formula, symmetry, functional, result
orthorhombic GaRhRuY₂, Imm2, r²SCAN, Y 4d partial density of states at the Fermi level per eV per Y atom 0.45; Ru 4d partial density of states at the Fermi level per eV per Ru atom 0.61; Rh 4d partial density of states at the Fermi level per eV per Rh atom 0.32; Ga 4s partial density of states at the Fermi level per eV per Ga atom 0.038; Ga 4p partial density of states at the Fermi level per eV per Ga atom 0.39
hexagonal Ni₂Pt₃Sr, P6/mmm, r²SCAN, Sr 4d partial density of states at the Fermi level per eV per Sr atom 0.10; Ni 3d partial density of states at the Fermi level per eV per Ni atom 0.79; Pt 5d partial density of states at the Fermi level per eV per Pt atom 0.46
rhombohedral GeInTe, R3̄m, r2SCAN+rVV10, In 5s partial density of states at the Fermi level per eV per In atom 0.002; In 5p partial density of states at the Fermi level per eV per In atom 0.005; Ge 4s partial density of states at the Fermi level per eV per Ge atom 0.003; Ge 4p partial density of states at the Fermi level per eV per Ge atom 0.012; Te 5s partial density of states at the Fermi level per eV per Te atom 0.001; Te 5p partial density of states at the Fermi level per eV per Te atom 0.017
K2LiNiCl6, R-3m, r2SCAN+U, Ni 3d partial density of states at the Fermi level per eV per Ni atom 0.35; Cl 3p partial density of states at the Fermi level per eV per Cl atom 0.36
tetragonal BaIr₂Si₂Sr, P4mm, r2SCAN+rVV10, Ba 5d partial density of states at the Fermi level per eV per Ba atom 0.76; Sr 4d partial density of states at the Fermi level per eV per Sr atom 0.60; Ir 5d partial density of states at the Fermi level per eV per Ir atom 0.24; Si 3p partial density of states at the Fermi level per eV per Si atom 0.22
Hf2Pd3Cu2, C2/m, r²SCAN, Hf 5d partial density of states at the Fermi level per eV per Hf atom 0.56; Pd 4d partial density of states at the Fermi level per eV per Pd atom 0.11; Cu 3d partial density of states at the Fermi level per eV per Cu atom 0.095
orthorhombic Al₃Zn₁₃, Amm2, r²SCAN, Zn 3d partial density of states at the Fermi level per eV per Zn atom 0.009; Al 3p partial density of states at the Fermi level per eV per Al atom 0.25
rhombohedral Ca₃S₈Sc₃Zn, R3̄m, r²SCAN, Ca 3d partial density of states at the Fermi level per eV per Ca atom 0.24; Zn 3d partial density of states at the Fermi level per eV per Zn atom 0.001; Sc 3d partial density of states at the Fermi level per eV per Sc atom 0.79; S 3p partial density of states at the Fermi level per eV per S atom 0.024